Crystal, Symmetry, Functional, Result
monoclinic CSi7, #6, PET-OMat-S (machine-learned potential), unit cell volume 139.9 Å³; number of atoms in the cell 8
rhombohedral K2PbS2O8, #166, MACE-MPA-0 (machine-learned potential), unit cell volume (hexagonal axes) 587.2 Å³; number of formula units Z 3; volume per atom 15.06 Å³
triclinic NaSi3BO8, #2, PBEsol, unit cell volume (26 atoms) 298.2 Å³
trigonal MgZn2O3, #164, PET-OMat-S (machine-learned potential), unit cell volume 60.15 Å³; number of atoms in the cell 6
tetragonal Li3FeSe2I2, #115, HSE06, unit cell volume (Z = 1) 216.5 Å³
orthorhombic LiFe2VS4, #42, r²SCAN+rVV10, unit cell volume (32 atoms) 632.0 Å³
Ge4SiC5, R3m, r²SCAN+rVV10, unit cell volume (hexagonal axes) 376.5 Å³; number of formula units Z 3
Ta3W2Nb, P4/mmm, PBEsol, unit cell volume 101.2 Å³; number of formula units Z 1; volume per atom 16.86 Å³
RbAlS2, C2/c, HSEsol, unit cell volume (16 atoms) 444.2 Å³
rhombohedral Lu4Al3N7, #160, PET-OMat-S (machine-learned potential), unit cell volume (hexagonal axes) 474.4 Å³; number of formula units Z 3; volume per atom 11.29 Å³
monoclinic Bi2Ge2S5, #7, r²SCAN+rVV10, unit cell volume 425.0 Å³; number of formula units Z 2
Ba2IrGa, R3m, PBEsol, unit cell volume (hexagonal axes) 425.1 Å³; number of formula units Z 3